DFT results

r²SCAN gives Ir1 Ni1 Sn2 Sr1 (I4̄m2, no. 119) a principal component of the electric field gradient at the strontium site of -3.16 ×10²¹ V/m², an EFG asymmetry parameter η at the Sr site of 0.00, an unsigned quadrupole coupling constant (QCC) of Sr of 23.3 MHz, a max. NQR freq. (Sr) of 3.89 MHz, a principal component of the electric field gradient at the nickel site of -4.23 ×10²¹ V/m² and an EFG asymmetry parameter η at the Ni site of 0.00.

r2SCAN+rVV10 gives Cs2TeO3 (P321) a principal component of the electric field gradient at the tellurium site of -37.5 ×10²¹ V/m², an EFG asymmetry parameter η at the Te site of 0.00, a principal component of the electric field gradient at the oxygen site of 10.5 ×10²¹ V/m², an EFG asymmetry parameter η at the O site of 0.13, an unsigned quadrupole coupling constant (QCC) of O of 6.49 MHz and a max. NQR freq. (O) of 1.94 MHz.

r²SCAN predicts that Mn1 Rh5 (Amm2, no. 38) has a principal component of the electric field gradient at the manganese site of 1.63 ×10²¹ V/m², an EFG asymmetry parameter η at the Mn site of 0.03, an unsigned quadrupole coupling constant (QCC) of Mn of 13.0 MHz and a max. NQR freq. (Mn) of 3.91 MHz.

r2SCAN+rVV10 predicts that Fr3 Mo1 S4 (Pmmn, no. 59) has a principal component of the electric field gradient at the molybdenum site of 3.04 ×10²¹ V/m², an EFG asymmetry parameter η at the Mo site of 0.93, an unsigned quadrupole coupling constant (QCC) of Mo of 1.62 MHz and a max. NQR freq. (Mo) of 0.433 MHz.